Na3MnCl6 (space group P21/c)
functional: r2SCAN+U
electron mass (at 14° from c): 10 m_e
electron mass (at 14° from the normal to the bc plane): 38 m_e
electron mass (along b): 39 m_e

sodium lithium carbonate (NaLiCO3) (space group P1, no. 1)
functional: r²SCAN
electron mass (at 4° from a): 0.64 m_e
electron mass (across that direction): 0.88 m_e

CrCaBaF7 (space group P2/c, no. 13)
functional: r2SCAN+U
electron mass (at 31° from [10−1]): 12 m_e
electron mass (at 29° from [101]): 16 m_e
electron mass (along b): 25 m_e

C18H18FNO (space group P-1, no. 2)
functional: r2SCAN+rVV10
electron mass (at 9° from [01−1]): 2.6 m_e
electron mass (at 10° from [011]): 4.2 m_e
electron mass (at 5° from the normal to the bc plane): 18 m_e

Hg2CdO6Se (space group P-1, no. 2)
functional: r²SCAN
electron mass (at 7° from a): 0.29 m_e
electron mass (at 20° from [01−1]): 0.43 m_e
electron mass (at 18° from [1−1−1]): 0.63 m_e

Na3Nd2YTe6 (space group C2/m)
functional: r2SCAN+rVV10
electron mass (along a): 0.40 m_e
electron mass (along b): 0.41 m_e
electron mass (normal to the ab plane): 0.59 m_e

sodium hexanitritoiridate(III) (Na3Ir(NO2)6) (space group R-3m, no. 166)
functional: r²SCAN
electron mass (in the ab plane): 6.0 m_e
electron mass (along c): 9.4 m_e

PuNaF4 (space group P4/mmm, no. 123)
functional: r²SCAN
electron mass (in the ab plane): 9.8 m_e

TaLaCa2O6 (space group R-3, no. 148)
functional: r²SCAN
electron mass (in the ab plane): 0.89 m_e
electron mass (along c): 0.81 m_e

V2GdSmO8 (space group I-4m2, no. 119)
functional: r²SCAN
electron mass (in the ab plane): 1.3 m_e
electron mass (along c): 0.96 m_e

UGd3O4Br4 (space group Amm2, no. 38)
functional: r2SCAN+rVV10
electron mass (along b): 27 m_e
electron mass (along a): 40 m_e

AsS (space group Pbcn)
functional: r2SCAN+rVV10
electron mass (along b): 0.15 m_e
electron mass (along c): 1.3 m_e
electron mass (along a): 1.3 m_e

InBiCaCl6 (space group P-31c, no. 163)
functional: r2SCAN+rVV10
electron mass (in the ab plane): 1.6 m_e
electron mass (along c): 1.4 m_e

brownmillerite-type AlMnSr2O5
functional: r2SCAN+U
electron mass (along b): 0.38 m_e
electron mass (along c): 0.45 m_e

Ca2Si5N8 (space group P21)
functional: r²SCAN
electron mass (at 12° from [101]): 0.84 m_e
electron mass (at 3° from [10−1]): 0.94 m_e
electron mass (along b): 0.97 m_e

C10H12N2O3S (space group P-1, no. 2)
functional: r2SCAN+rVV10
electron mass (at 4° from b): 3.7 m_e
electron mass (at 18° from [10−1]): 13 m_e
electron mass (at 6° from [101]): 32 m_e

Na2CdPuSe4 (space group P2/m)
functional: r2SCAN+rVV10
electron mass (at 10° from c): 5.0 m_e
electron mass (along b): 8.3 m_e
electron mass (at 10° from the normal to the bc plane): 20 m_e

TlK4Cl5 (space group Immm, no. 71)
functional: r2SCAN+rVV10
electron mass (along b): 0.45 m_e
electron mass (along a): 0.92 m_e

NpNa2F8 (space group I4/mmm, no. 139)
functional: r²SCAN
electron mass (in the ab plane): 50 m_e
electron mass (along c): 22 m_e

C21H14BrFO2S (space group P-1)
functional: r2SCAN+rVV10
electron mass (at 16° from [11−1]): 14 m_e
electron mass (at 7° from [111]): 32 m_e

Rb4Cd3Cl10 (space group I4/mmm)
functional: r2SCAN+rVV10
electron mass (in the ab plane): 0.32 m_e
electron mass (along c): 2.9 m_e

CdLiFrPo2 (space group I-4m2, no. 119)
functional: r2SCAN+rVV10
electron mass (in the ab plane): 0.12 m_e
electron mass (along c): 0.10 m_e

ammonium tetraborohydridoaluminate (NH4Al(BH4)4) (space group Fddd, no. 70)
functional: r2SCAN+rVV10
electron mass (along a): 1.0 m_e
electron mass (along c): 1.1 m_e
electron mass (along b): 2.7 m_e

AgK2CsBr4 (space group Cmcm, no. 63)
functional: r2SCAN+rVV10
electron mass (along a): 0.35 m_e
electron mass (along c): 0.51 m_e
electron mass (along b): 0.53 m_e